DFT results

ordered Mg₀.₇₅Cd₀.₂₅S [P4̄3m, cubic] was studied in r²SCAN+rVV10, where its formation enthalpy equals -1.4 eV atom⁻¹.
Rb₂YSbTe₄ [P2/m, monoclinic] was studied in optB88-vdW, where its formation enthalpy equals -1.1 eV atom⁻¹.
Within r2SCAN, W₃C₂ [P6₃/mmc, hexagonal] is found to have a formation enthalpy of 0.0 eV atom⁻¹.
Co₉H₇ [P3̄1m, trigonal] was studied in r2SCAN, where its formation enthalpy equals 0.1 eV atom⁻¹.
Within r²SCAN0, Ba₁₅CrHf₁₆O₄₈ [I4mm, tetragonal] is found to have a formation enthalpy of -3.7 eV atom⁻¹.
Ag2AuBr6 [P-1] was studied in r2SCAN, where its formation enthalpy equals -0.3 eV atom⁻¹.
Within r2SCAN, sodium yttrium borohydride (NaY(BH₄)₄) [C222₁, orthorhombic] is found to have a formation enthalpy of -0.3 eV atom⁻¹.
Within MACE-MPA-0 (machine-learned potential), Sc₂AlIn₃Se₆ [Cm, monoclinic] is found to have a formation enthalpy of -1.0 eV atom⁻¹.
Mg2HfO4 [C2/m] was studied in r2SCAN, where its formation enthalpy equals -3.2 eV atom⁻¹.
Within r2SCAN, silver lead pyrophosphate (Ag₂PbP₂O₇) [P1̄, triclinic] is found to have a formation enthalpy of -1.7 eV atom⁻¹.
Within r²SCAN+U, SrCuMgF₆ [C2/c, monoclinic] is found to have a formation enthalpy of -3.3 eV atom⁻¹.
Cr₂AsTe₆ [P3̄1m, trigonal] was studied in r²SCAN+rVV10, where its formation enthalpy equals -0.2 eV atom⁻¹.